Computed values

At the r²SCAN level, C40 tantalum disilicide (TaSi2) shows an energy above hull of 0.0 meV/atom, a cohesive energy of 6.22 eV/atom, a states at Fermi level of 0.31 per eV per atom, an unenhanced Sommerfeld coefficient of 2.22 mJ/(mol K²), a density of 9.11 g/cm³ and a formation energy with spin-orbit coupling of -0.457 eV/atom. Experimentally, it has a Sommerfeld coefficient of 3.21 mJ/(mol K²) (low-temperature specific heat), a density of 9.14 g/cm³ (hexagonal, theoretical density) and a formation enthalpy of -28.5 kcal/mol (hexagonal, 298 K).
According to r²SCAN, LaPt4Sn2 (I4/mcm) has an energy above hull of 97 meV/atom, a cohesive energy of 5.51 eV/atom, a states at Fermi level of 0.33 per eV per atom, an unenhanced Sommerfeld coefficient of 5.46 mJ/(mol K²), a density of 13.52 g/cm³ and a formation energy with spin-orbit coupling of -0.732 eV/atom.
At the r²SCAN level, the Ir-In compound Ir2In9 (No. 14) shows an energy above hull of 0.0 meV/atom, a cohesive energy of 3.47 eV/atom, a states at Fermi level of 0.26 per eV per atom, an unenhanced Sommerfeld coefficient of 6.8 mJ/(mol K²), a density of 9.76 g/cm³ and a formation energy with spin-orbit coupling of -0.206 eV/atom.
At the r²SCAN level, the Y-Sc-Ga compound Y3ScGa12 (No. 123) shows an energy above hull of 44 meV/atom, a cohesive energy of 3.68 eV/atom, a states at Fermi level of 0.42 per eV per atom, an unenhanced Sommerfeld coefficient of 16.0 mJ/(mol K²) and a density of 6.41 g/cm³.
At the r²SCAN level, the V-Cr-Ir compound V5Cr4Ir (No. 123) shows an energy above hull of 102 meV/atom, a cohesive energy of 4.58 eV/atom, a states at Fermi level of 0.64 per eV per atom, an unenhanced Sommerfeld coefficient of 15.1 mJ/(mol K²), a density of 8.47 g/cm³ and a formation energy with spin-orbit coupling of -0.135 eV/atom.
According to r²SCAN, Sc2NiAuC (P4/mmm) has an energy above hull of 13 meV/atom, a cohesive energy of 5.39 eV/atom, a states at Fermi level of 0.63 per eV per atom, an unenhanced Sommerfeld coefficient of 7.40 mJ/(mol K²), a density of 7.76 g/cm³ and a formation energy with spin-orbit coupling of -0.653 eV/atom.
At the r²SCAN level, the V-Cr-Pt compound VCrPt3 (No. 15) shows an energy above hull of 60 meV/atom, a cohesive energy of 5.54 eV/atom, a states at Fermi level of 0.72 per eV per atom, an unenhanced Sommerfeld coefficient of 8.50 mJ/(mol K²), a density of 15.68 g/cm³ and a formation energy with spin-orbit coupling of -0.486 eV/atom.
At the r²SCAN level, Pd8SnSi2 (palladium tin silicide) (No. 12) shows an energy above hull of 39 meV/atom, a cohesive energy of 4.70 eV/atom, a states at Fermi level of 0.35 per eV per atom, an unenhanced Sommerfeld coefficient of 9.0 mJ/(mol K²), a density of 10.18 g/cm³ and a formation energy with spin-orbit coupling of -0.566 eV/atom.
According to r2SCAN+rVV10, Na2PdBr5 (sodium palladium bromide) (No. 63) has an energy above hull of 51 meV/atom, a cohesive energy of 2.79 eV/atom, a states at Fermi level of 0.08 per eV per atom, an unenhanced Sommerfeld coefficient of 1.60 mJ/(mol K²) and a density of 3.96 g/cm³.
At the r²SCAN level, YScHf2P4 (yttrium scandium hafnium phosphide) (No. 10) shows an energy above hull of 25 meV/atom, a cohesive energy of 5.90 eV/atom, a states at Fermi level of 0.36 per eV per atom, an unenhanced Sommerfeld coefficient of 6.80 mJ/(mol K²), a density of 6.65 g/cm³ and a formation energy with spin-orbit coupling of -1.592 eV/atom.
According to r²SCAN, Ta6Fe7 (R-3m) has an energy above hull of 0.0 meV/atom, a cohesive energy of 6.28 eV/atom, a states at Fermi level of 0.78 per eV per atom, an unenhanced Sommerfeld coefficient of 23.8 mJ/(mol K²), a density of 13.21 g/cm³ and a formation energy with spin-orbit coupling of -0.100 eV/atom.
According to r²SCAN, the Nb-Co-Ni compound NbCoNi6 (No. 12) has an energy above hull of 59 meV/atom, a cohesive energy of 4.97 eV/atom, a states at Fermi level of 0.80 per eV per atom, an unenhanced Sommerfeld coefficient of 15.12 mJ/(mol K²) and a density of 9.20 g/cm³.
According to r²SCAN, the Sr-Ni-Cu compound Sr2Ni5Cu5 (No. 47) has an energy above hull of 13 meV/atom, a cohesive energy of 3.89 eV/atom, a states at Fermi level of 0.47 per eV per atom, an unenhanced Sommerfeld coefficient of 13.3 mJ/(mol K²) and a density of 7.41 g/cm³.
At the r²SCAN level, Cr2Zn2Al7 (C2/m) shows an energy above hull of 66 meV/atom, a cohesive energy of 3.27 eV/atom, a states at Fermi level of 0.36 per eV per atom, an unenhanced Sommerfeld coefficient of 9.5 mJ/(mol K²) and a density of 4.27 g/cm³.
According to r²SCAN, the Ti-Pt-Zn compound Ti5Pt4Zn (No. 123) has an energy above hull of 46 meV/atom, a cohesive energy of 5.60 eV/atom, a states at Fermi level of 0.54 per eV per atom, an unenhanced Sommerfeld coefficient of 12.8 mJ/(mol K²), a density of 11.71 g/cm³ and a formation energy with spin-orbit coupling of -0.831 eV/atom.
At the r²SCAN level, the Co-Ni-Ir compound CoNiIr2 (No. 119) shows an energy above hull of 35 meV/atom, a cohesive energy of 5.89 eV/atom, a states at Fermi level of 0.73 per eV per atom, an unenhanced Sommerfeld coefficient of 6.88 mJ/(mol K²), a density of 16.64 g/cm³ and a formation energy with spin-orbit coupling of 0.013 eV/atom.
According to r2SCAN+rVV10, Sr2GeSbTe5 (No. 36) has an energy above hull of 52 meV/atom, a cohesive energy of 3.50 eV/atom, a states at Fermi level of 0.18 per eV per atom, an unenhanced Sommerfeld coefficient of 3.96 mJ/(mol K²), a density of 5.59 g/cm³ and a formation energy with spin-orbit coupling of -0.907 eV/atom.
At the r²SCAN level, NiRuSi2 (nickel ruthenium silicide) (No. 4) shows an energy above hull of 0.0 meV/atom, a cohesive energy of 5.66 eV/atom, a states at Fermi level of 0.10 per eV per atom, an unenhanced Sommerfeld coefficient of 1.00 mJ/(mol K²) and a density of 7.47 g/cm³.
At the r²SCAN level, the Y-Ir-Zn compound Y2IrZn16 (No. 160) shows an energy above hull of 14 meV/atom, a cohesive energy of 2.35 eV/atom, a states at Fermi level of 0.40 per eV per atom, an unenhanced Sommerfeld coefficient of 17.7 mJ/(mol K²), a density of 8.02 g/cm³ and a formation energy with spin-orbit coupling of -0.305 eV/atom.
According to r²SCAN, Pd8GeAs2 (No. 12) has an energy above hull of 12 meV/atom, a cohesive energy of 4.25 eV/atom, a states at Fermi level of 0.36 per eV per atom, an unenhanced Sommerfeld coefficient of 9.2 mJ/(mol K²) and a density of 10.6 g/cm³.
According to r²SCAN, the Na-Sr-Pt compound Na3Sr7Pt2 (No. 65) has an energy above hull of 10 meV/atom, a cohesive energy of 2.64 eV/atom, a states at Fermi level of 0.47 per eV per atom, an unenhanced Sommerfeld coefficient of 13.3 mJ/(mol K²), a density of 3.34 g/cm³ and a formation energy with spin-orbit coupling of -0.356 eV/atom.
According to r²SCAN, the Eu-In compound EuIn2 (No. 194) has an energy above hull of 0.0 meV/atom, a cohesive energy of 2.97 eV/atom, a states at Fermi level of 0.16 per eV per atom, an unenhanced Sommerfeld coefficient of 1.11 mJ/(mol K²) and a density of 7.50 g/cm³.
At the r²SCAN level, the Sr-Ca compound Sr5Ca6 (No. 71) shows an energy above hull of 93 meV/atom, a cohesive energy of 1.87 eV/atom, a states at Fermi level of 0.86 per eV per atom, an unenhanced Sommerfeld coefficient of 22.3 mJ/(mol K²) and a density of 2.04 g/cm³.
According to r²SCAN, Zr3TaFe4 (P4/mmm) has an energy above hull of 119 meV/atom, a cohesive energy of 5.49 eV/atom, a states at Fermi level of 0.49 per eV per atom, an unenhanced Sommerfeld coefficient of 9.28 mJ/(mol K²), a density of 9.00 g/cm³ and a formation energy with spin-orbit coupling of -0.036 eV/atom.